crystal  space group  theory  result
MgCd4O5  I4/mmm  r²SCAN  volume of the conventional unit cell 248.8 Å³; number of atoms in the cell 20
CuCdPt2  P4/mmm  r²SCAN  volume of the conventional unit cell (4 atoms) 60.64 Å³; volume per atom 15.16 Å³
hcp aluminum  P63/mmc  r²SCAN  volume of the conventional unit cell 32.08 Å³; number of atoms in the cell 2
In2Ta2C  R-3m  r²SCAN  volume of the conventional unit cell (hexagonal axes, Z = 3) 261.6 Å³
body-centered cubic niobium  -  CHGNet 0.3.0 (machine-learned potential)  volume of the conventional unit cell (2 atoms) 36.93 Å³
Sn6Si3C  R3m  PET-MAD-S 1.6 (machine-learned potential)  volume of the conventional unit cell (hexagonal axes) 795.5 Å³; number of formula units Z 3
SiB3N3H4  Pmn21  r²SCAN+rVV10  volume of the conventional unit cell (22 atoms) 245.7 Å³
K2BrClF2  I4mm  r²SCAN+rVV10  volume of the conventional unit cell 362.3 Å³; number of atoms in the cell 12
Ca2RhZnO6  C2/m  r²SCAN  volume of the conventional unit cell (20 atoms) 231.4 Å³
SnTa  Cmmm  PET-MAD-S 1.6 (machine-learned potential)  volume of the conventional unit cell 275.7 Å³; number of formula units Z 6; volume per atom 22.98 Å³
VCd4Na3S8  P-4  r²SCAN  volume of the conventional unit cell 411.0 Å³; number of atoms in the cell 16; volume per atom 25.69 Å³
Rh3Er2Ge5  C2/c  r²SCAN  volume of the conventional unit cell (Z = 4) 698.0 Å³; volume per atom 17.45 Å³